MACE-MPA-0 (machine-learned potential) gives trigonal HgMg5S4Se2 (P3m1) a volume of the conventional unit cell of 301.8 Å³, a number of atoms in the cell of 12 and a volume per atom of 25.15 Å³.

r2SCAN+U gives tetragonal BeCuO2 (P41212) a cell volume (16 atoms) of 142.2 Å³.

r2SCAN predicts that SrZn2Sb2O8 (P-3) has a cell volume (13 atoms) of 223.1 Å³.

PBE predicts that orthorhombic GaNi5Tb (Pnma) has a cell volume of 376.9 Å³ and a number of formula units Z of 4.

SevenNet-l3i5 (machine-learned potential) gives orthorhombic Ag5Ti3 (Amm2) a conventional cell volume (Z = 2) of 278.9 Å³ and a volume per atom of 17.43 Å³.

PBE gives monoclinic MnVB8 (P2/m) a conventional cell volume of 74.68 Å³ and a number of atoms in the cell of 10.

PBEsol gives rhombohedral Be2Hg3Se4Te (R3m) a unit cell volume (hexagonal axes) of 745.7 Å³ and a number of atoms in the cell of 30.

LDA predicts that V (Im-3m) has a volume of the unit cell of 25.17 Å³, a number of atoms in the cell of 2 and a volume per atom of 12.59 Å³.

r2SCAN gives La3Au4InSn2 (P3m1) a unit cell volume (Z = 1) of 264.7 Å³ and a volume per atom of 26.47 Å³.

LDA gives tetragonal BeLiAs (P4/nmm) a cell volume V of 82.27 Å³ and a number of formula units Z of 2.

r2SCAN+rVV10 gives La3AgSnSe7 (P63) a unit cell volume (24 atoms) of 637.0 Å³ and a volume per atom of 26.54 Å³.

r2SCAN predicts that awaruite (Ni3Fe) has a volume of the unit cell of 43.36 Å³ and a number of formula units Z of 1.